First-principles data

KAuO2 (Pmmm), (011)-oriented surface, terminated by O over KAu, from the bulk band edges; r2SCAN; surface electron affinity: 3.63 eV
MnGa (R-3m); r2SCAN; mean on site force constant (Mn): 126 N/m; mean on site force constant (Ga): 92 N/m
AlRe/a-SiO2 stack; r2SCAN with HSE06 band edges (remark: a learned potential made the glass; doubtful); hole barrier: 5.478 eV
Zr4C2TeSe (P-6m2); N12; calculated band gap: 0.00 eV
C11H13BrN2O2S2 (P-1); r2SCAN+rVV10; distance to the next valence band: 0.01 eV
PaSn2Se4 (Pbam); r2SCAN+rVV10; largest spin moment within a sphere: 0.97 μB
BaB2Se6 (Cmce); r2SCAN; bulk over shear modulus: 2.15; longitudinal sound speed: 3.00 km/s; transverse sound speed: 1.61 km/s; mean sound speed: 1.80 km/s; Debye temperature: 181 K; minimum lattice thermal conductivity: 0.40 W/(m K)
C2/m HgCdO2(100) on P-3m1 Li2CeN2(0001); r2SCAN+rVV10 with HSE06 band edges; valence offset (film less substrate): -1.43 eV; conduction offset (film less substrate): -2.26 eV
Be2GeSiAs4 (I-4), Be vacancy, site 2a at 0 0 0; r2SCAN with HSE06 band edges (remark: further charges may be stable); transition level above valence band (-1/-2): 0.72 eV; transition level below conduction band (-1/-2): 0.53 eV
GdOBr (P4/nmm); r2SCAN+rVV10; highest phonon frequency: 597 cm-1; highest longitudinal phonon frequency at gamma: 565 cm-1; mean phonon frequency: 225 cm-1; Debye temperature of the mean phonon frequency: 431 K; widest phonon gap: 128 cm-1; zero point energy: 41.8 meV/atom
Bi3GaS6 (Cmc21), interstitial S; HSE06 (remark: further charges may be stable); transition level above valence band (+4/+2): 0.86 eV; transition level below conduction band (+4/+2): 1.28 eV; transition level above valence band (+2/0): 1.20 eV; transition level below conduction band (+2/0): 0.95 eV; transition level above valence band (0/-2): 1.56 eV; transition level below conduction band (0/-2): 0.59 eV
HfTi2Nb6Mo (R-3m); r2SCAN; volume: 17.8 Å³/atom